DFT results

Si(110) (Fd-3m) on top of GeSe(001) (Pnma)
functional: r2SCAN+rVV10
interface separation energy: 1.35 J/m^2
minimum distance across the interface d_min: 2.35 Å
interfacial dipole energy: 0.667 eV

SrScS2F [P4/mmm, no. 123]
functional: r2SCAN meta-GGA
basal-plane hole effective mass: 0.41 m₀
effective hole mass along the crystallographic c axis: 2.4 m₀

MgAg14Al [Amm2, no. 38]
functional: r2SCAN meta-GGA
worst-axis resistivity scaling figure of merit ρ_0 × λ: 12.4 ×10⁻¹⁶ Ω m²

ScTi2N3 [I4/mmm, no. 139]
functional: r2SCAN meta-GGA
average volume per atom: 10 A^3/atom

Sr4VMoO8 [C2/m, no. 12]
functional: r2SCAN+U
electron effective mass along [101]: 0.48 m₀
electron m* (∥ b): 18 m₀
electron effective mass along [10−1]: 32 m₀

PtTi3S8 [R-3m, no. 166]
functional: r2SCAN+rVV10
elastic shear modulus: 21.1 GPa
E: 53.3 GPa
Poisson ratio: 0.26
ρ: 4.16 g/cm3
bulk modulus: 31.0 GPa
universal elastic anisotropy index: 7.0

AuSn4As3 [R3m, no. 160]
functional: r2SCAN+rVV10
g(E_F): 0.23 per eV per atom

Ir3RuTe8 [R-3, no. 148]
functional: HSE06 hybrid DFT
remark: doubtful: it includes the strain energy of another functional's geometry
heat of formation: -0.4 eV per atom

PNH3F5 [P2_1/c, no. 14]
functional: r2SCAN+rVV10
E_above_hull: 0.0 meV/atom
cohesive energy: 3.97 eV per atom
ρ: 2.71 g/cm3

Tl3AsS3 [R3m, no. 160]
functional: r2SCAN+rVV10
effective mass of electrons in the (001) plane: 0.45 m₀
electron effective mass along c: 0.39 m₀

WMo2Se2S16 [P312, no. 149]
functional: HSE06+D3
theoretical direct gap E_g^dir: 2.20 eV
theoretical band gap with SOC: 2.10 eV
ρ: 3.43 g/cm3
signed distance to the hull of all other phases (positive above): 57 meV/atom

MnVP2O7 [C2, no. 5], temperature: 300 K
functional: r2SCAN+U
κ_L along a: 2.3 W/(m K)
LTC along the b-axis: 2.8 W/(m K)
LTC along the c-axis: 2.8 W/(m K)